First-principles data

According to Hartree-Fock, IrAgK$_2$Cl$_6$ (space group P$\bar{3}$m1, trigonal) (ε_[1$\bar{1}$00] = -0.5%, uniaxial) has a volume of 33.8 Å³ per atom.
According to r2SCAN+U+rVV10 shifted to the HSE06 gap, Ge2MoF8 (space group P-1) has a refractive index at 589 nm (at 35° from a) of 1.73, a refractive index at 589 nm (at 35° from b) of 1.79 and a refractive index at 589 nm (at 14° from c) of 1.85.
According to r2SCAN+rVV10, I4/mmm Y2BiO2(001) on F-43m GaP(100) has a shortest distance across of 3.06 Å and an interface dipole of -1.67 eV.
At the HSE06+SOC level, free holes in stannite SnCdAg$_2$S$_4$ shows a highest power factor over relaxation time (300 K) of 11 ×10¹⁰ W/(m K² s), a highest power factor over relaxation time (600 K) of 38 ×10¹⁰ W/(m K² s) and a highest power factor over relaxation time (900 K) of 62 ×10¹⁰ W/(m K² s).
At the r2SCAN meta-GGA level, Au$_3$Y$_2$Si (space group Pmm2, orthorhombic) shows a formation energy of -0.87 eV per atom.
At the r2SCAN meta-GGA level, Mg2MnCr3S8 (space group R-3m) (remark: without LO-TO splitting) shows a highest zone-center phonon of 379 cm⁻¹.
According to r2SCAN meta-GGA, Os$_2$BaP$_2$ (space group I4/mmm, tetragonal) has a bulk modulus of 105 GPa.
At the HSE06 hybrid DFT level, AlCu$_2$Se$_3$ (space group Cc, monoclinic) shows a formation energy of -0.56 eV per atom.
At the r2SCAN meta-GGA level, SrAg2In2 (space group I4/mmm) shows a states at the Fermi level per eV per atom of its element (Sr 4d) of 0.58, a states at the Fermi level per eV per atom of its element (Ag 4d) of 0.058, a states at the Fermi level per eV per atom of its element (In 5s) of 0.066 and a states at the Fermi level per eV per atom of its element (In 5p) of 0.56.
According to CHGNet 0.3.0 (machine-learned potential), MoVF$_6$ (space group I4/mmm, tetragonal) has a volume of 16.8 Å³ per atom.
According to r2SCAN meta-GGA, Ag$_4$CaP$_2$ (space group Cmmm, orthorhombic) (pressurized to 2.5 GPa) (remark: without LO-TO splitting) has a highest zone-center phonon of 418 cm⁻¹.
At the r2SCAN meta-GGA level, In$_4$IrCa (space group Cmcm, orthorhombic) shows a permittivity at 633 nm (ε1) of -5.6 and a permittivity at 633 nm (ε2) of 19.
According to r2SCAN meta-GGA, a random alloy of ScMn0.722Ag0.278Ge (space group P-62m) has a mixing energy of 13.4 meV/atom, an interaction parameter of 0.201 eV per shared site, a density of 5.88 g/cm³ and a volume above Vegard's law of 0.4 %.
According to r2SCAN with HSE06 band edges, a $\mathrm{Zn_{Cu}}$ center in WCu$_2$O$_4$ (space group P$\bar{1}$, triclinic) (2i site at (0.22, 0.7, 0.4)) has a transition level above valence band (+1/0) of 1.58 eV, a transition level below conduction band (+1/0) of 0.76 eV, a transition level above valence band (0/-1) of 2.06 eV and a transition level below conduction band (0/-1) of 0.27 eV.
According to r2SCAN+rVV10, PbUTe2O8 (space group P21/c) has a hole mass (at 10° from the normal to the bc plane) of 4.9 m_e, a hole mass (along b) of 5.2 m_e and a hole mass (at 10° from c) of 13 m_e.
At the DFT (PBEsol) level, BaTa2O6 (space group P-31m) (+1.5% biaxial strain in the (11-20) plane) (remark: without LO-TO splitting) shows a highest zone-center phonon of 754 cm⁻¹.
At the r2SCAN meta-GGA level, Pd$_2$Si$_3$ (space group P6$_3$/mmc, hexagonal) shows a colour CIELAB (L*) of 73, a colour CIELAB (a*) of 5, a colour CIELAB (b*) of -1 and a colour CIELAB (C*) of 5.
At the r2SCAN meta-GGA level, Nd4Al2O9 (space group P21/c) shows a volume of 15.1 Å³ per atom.
At the r2SCAN meta-GGA level, Co$_3$Y$_5$ (space group I4/mcm, tetragonal) shows a formation energy of -0.01 eV per atom.
At the r2SCAN meta-GGA level, Pt2Cu3Zn (space group Cmmm) shows a volume of 13.1 Å³ per atom.
At the r2SCAN meta-GGA level, Ir$_2$LaSi (space group Cmcm, orthorhombic) shows a states at the Fermi level per eV per atom of its element (La 5d) of 0.33, a states at the Fermi level per eV per atom of its element (La 4f) of 0.060, a states at the Fermi level per eV per atom of its element (Ir 5d) of 0.34 and a states at the Fermi level per eV per atom of its element (Si 3p) of 0.19.
At the r2SCAN+rVV10 level, Ba8Rh3Au (space group R-3m) shows a field gradient Vzz (Rh) of -3.40 ×10²¹ V/m² and a field gradient's asymmetry (Rh) of 0.53.
According to r2SCAN+SOC, n-type carriers in H-type lanthanum disilicate (remark: The electrons are so heavy that they may hop rather than move in bands, which the calculation assumes) has a highest power factor over relaxation time (300 K) of 0.60 ×10¹⁰ W/(m K² s) and a highest power factor over relaxation time (600 K) of 0.48 ×10¹⁰ W/(m K² s).
According to r2SCAN shifted to the HSE06 gap, Li3Mg2NpS6 (space group C2/m) has a computed onset above band gap of 0.27 eV, an onset of direct absorption at 10 per μm of 2.86 eV, a direct absorption at 589 nm of 0.0052 per μm and an efficiency of an ideal solar cell 0.5 μm thick by direct absorption of 13.5 %.
According to the RPA on the volume (on r2SCAN's orbitals), PdHfH (space group Cmcm, orthorhombic) has a volume by the RPA of 12.48 Å³ per atom.
At the r2SCAN+SOC level, AgBSe$_2$ (space group C2/c, monoclinic) shows a valence spin splitting of 0.00 meV, a valence spin splitting coefficient α of 0.00 eV Å, a conduction spin splitting of 0.00 meV and a conduction spin splitting coefficient α of 0.00 eV Å.
According to TM, Pd$_2$Pt$_3$Co$_2$ (space group C2/m, monoclinic) (FM) has a magnetic moment of 0.79 μB per atom.
At the HSE06 hybrid DFT level, SrCaNI (space group P-3m1) (-1.5% biaxial strain in the (0001) plane, other dimensions held) shows a computed band gap of 3.10 eV.
At the r2SCAN+rVV10 level, PtSe$_2$ monolayer supported on ZrC(100) shows a unrelaxed work of separation of 0.818 J/m², a spacing of 2.885 Å, a work function of the contact of 3.881 eV and a change of vacuum level on adding the sheet of 0.666 eV.
At the r2SCAN meta-GGA level, ZnPdNiTi (space group I$\bar{4}$m2, tetragonal) (remark: metallic, and in good metals electrons carry most of the heat) shows a bulk over shear modulus of 3.06, a longitudinal sound speed of 5.40 km/s, a transverse sound speed of 2.58 km/s, a mean sound speed of 2.90 km/s, a Debye temperature of 363 K and a minimum lattice thermal conductivity of 1.0 W/(m K).
According to r2SCAN meta-GGA, Tl2Fe3S4 (space group Ibam) has a band centre from the valence band top (filled shells, S 3p) of -3.68 eV.
According to r2SCAN+rVV10, MnSr$_2$SbSe$_5$ (space group Cmc2$_1$, orthorhombic) has a site moments (Mn) of 3.88 μB.